First-principles data

According to r²SCAN+rVV10, ZrTeSe4 [P2/m, #10] (300 K) has a lattice component of thermal conductivity (κl) of 3.4 W/(m·K), a κL (isotopically pure) of 3.4 W/(m·K), a lattice thermal conductivity at a crystallite size of 100 nm of 2.1 W/(m·K), a thermal diffusivity of the lattice of 2.3 mm²/s, an isochoric heat capacity per unit volume of 1.48 MJ/(m³ K) and a heat-capacity-weighted mean anharmonic linewidth relative to frequency (%) of 4.4. At the r²SCAN level, briartite (Cu2FeGeS4) (300 K) shows a κL along a of 9.4 W/(m·K), a b-axis lattice thermal conductivity of 9.4 W/(m·K) and a lattice thermal conductivity along the c axis of 9.1 W/(m·K). At the r²SCAN+rVV10 level, Sr3Si2As4 [C2/c, #15] (300 K) shows a κL along a of 3.7 W/(m·K), a b-axis lattice thermal conductivity of 3.1 W/(m·K) and a lattice thermal conductivity along the c axis of 3.6 W/(m·K). At the r²SCAN+rVV10 level, GaIrS3 [P2_1/m, #11] (600 K) shows a κL along a of 5.9 W/(m·K), a b-axis lattice thermal conductivity of 15 W/(m·K) and a lattice thermal conductivity along the c axis of 0.93 W/(m·K).